{"compound": "BiCuO2", "space_group": "P63/mmc", "method": "DFT (r2SCAN)", "shear modulus [GPa]": 20.0, "Young's modulus [GPa]": 56.6, "Poisson ratio": 0.41, "density [g/cm³]": 7.35, "hydrostatic bulk modulus [GPa]": 106, "universal anisotropy index": 3.3}
{"compound": "AgCo2Y3", "space_group": "P4/mmm, no. 123", "method": "DFT (r2SCAN)", "shear modulus [GPa]": 40.8, "Young's modulus [GPa]": 103, "Poisson ratio": 0.27, "density [g/cm³]": 6.50, "hydrostatic bulk modulus [GPa]": 73.2, "universal anisotropy index": 0.06}
{"compound": "Ba3CaMgN6Si2", "space_group": "P-1, no. 2", "method": "DFT (r2SCAN)", "shear modulus [GPa]": 35, "Young's modulus [GPa]": 92}
{"compound": "Al8CoFe2", "space_group": "C2/m, no. 12", "method": "DFT (r2SCAN)", "shear modulus [GPa]": 68.7, "Young's modulus [GPa]": 170, "Poisson ratio": 0.24, "density [g/cm³]": 4.08, "hydrostatic bulk modulus [GPa]": 109, "universal anisotropy index": 0.44}
{"compound": "orthorhombic perovskite yttrium scandate", "method": "DFT (r2SCAN)", "shear modulus [GPa]": 89, "Young's modulus [GPa]": 230}
{"compound": "Bi2Co12Fe10Na", "space_group": "P4/mmm, no. 123", "method": "DFT (r2SCAN)", "shear modulus [GPa]": 54, "Young's modulus [GPa]": 136}
{"compound": "SnSr4Te5", "space_group": "I4/mmm, no. 139", "method": "r2SCAN+rVV10", "shear modulus [GPa]": 23.1, "Young's modulus [GPa]": 57.6, "Poisson ratio": 0.25, "density [g/cm³]": 5.09, "hydrostatic bulk modulus [GPa]": 38.1, "universal anisotropy index": 1.5}
{"compound": "L21 AgAuZn2", "method": "DFT (r2SCAN)", "shear modulus [GPa]": 26.6, "Young's modulus [GPa]": 74.5, "Poisson ratio": 0.40, "density [g/cm³]": 11.7, "hydrostatic bulk modulus [GPa]": 124, "universal anisotropy index": 8.3}